Simulation summary

## AlAgO2 (P63/mmc, no. 194)
r2SCAN meta-GGA results
volume of the unit cell (8 atoms): 87.98 Å³

## Hg3ZnTe4 (R3m, no. 160)
optB88-vdW results
volume of the unit cell (hexagonal axes): 855.9 Å³
number of formula units Z: 3

## MgZnSi2N4 (Pc)
PET-MAD-S 1.6 (machine-learned potential) results
cell volume: 167.2 Å³
number of atoms in the cell: 16
volume per atom: 10.45 Å³

## Hf9Re5 (P63/mmc)
r2SCAN meta-GGA results
unit cell volume: 545.7 Å³
number of formula units Z: 2

## GeOHCl (Pmm2, no. 25)
DFT (PBE) results
cell volume V: 64.32 Å³
number of formula units Z: 1

## ZrSn2Se5Te (P3m1, no. 156)
rev-vdW-DF2 results
unit cell volume: 242.2 Å³
number of formula units Z: 1
volume per atom: 26.91 Å³

## CrCoO4 (Cmcm, no. 63)
PET-OMat-S (machine-learned potential) results
unit cell volume: 297.4 Å³
number of formula units Z: 4

## TiIn (Pmma)
TM results
unit cell volume (Z = 2): 75.15 Å³

## MoZr (P4/nmm, no. 129)
HSE03 results
volume of the conventional unit cell (4 atoms): 75.25 Å³

## TlAuCs2I6 (P4/mmm, no. 123)
r2SCAN meta-GGA results
unit cell volume (10 atoms): 437.9 Å³
volume per atom: 43.79 Å³

## ScTlS2 (P63/mmc)
LAK results
volume of the conventional unit cell (Z = 2): 195.4 Å³
volume per atom: 24.42 Å³

## Ga3AsBi2 (I-4m2, no. 119)
DFT (PBEsol) results
volume of the conventional unit cell (Z = 2): 342.0 Å³
volume per atom: 28.50 Å³

## Ni5RuWTa (Amm2, no. 38)
r2SCAN+rVV10 results
unit cell volume (Z = 2): 194.0 Å³
volume per atom: 12.13 Å³

## CaSrBN2H (Pnma, no. 62)
r2SCAN meta-GGA results
unit cell volume (24 atoms): 361.2 Å³

## Ga3NiSc3Si2 (P-62m, no. 189)
r2SCAN meta-GGA results
unit-cell volume: 145.8 Å³
number of formula units Z: 1

## CsCl-type ThSb
r2SCAN+rVV10 results
conventional cell volume (2 atoms): 57.40 Å³
volume per atom: 28.70 Å³

## AcLi3P2 (P-3m1, no. 164)
HSE06 hybrid DFT results
cell volume V: 113.0 Å³
number of formula units Z: 1
volume per atom: 18.84 Å³

## SnNa (P4/mmm, no. 123)
DFT (PBEsol) results
cell volume V: 50.52 Å³
number of atoms in the cell: 2

## TaTiC (R-3m, no. 166)
r2SCAN meta-GGA results
conventional cell volume (hexagonal axes, Z = 6): 242.8 Å³
volume per atom: 13.49 Å³

## Al2InP2N (I-4m2, no. 119)
PET-OMAD-S (machine-learned potential) results
unit cell volume: 212.7 Å³
number of formula units Z: 2

## SnPbRb2I6 (P4/mmm, no. 123)
DFT (PBE) results
unit cell volume (10 atoms): 508.8 Å³

## Mo2Ti2C3 (C2/m, no. 12)
MACE-MPA-0 (machine-learned potential) results
volume of the unit cell: 160.8 Å³
number of atoms in the cell: 14

## Nb2YLaO8 (P2, no. 3)
r2SCAN meta-GGA results
cell volume V: 156.0 Å³
number of atoms in the cell: 12

## RTP (RbTiO5P)
rVV10 results
unit cell volume: 913.9 Å³
number of formula units Z: 8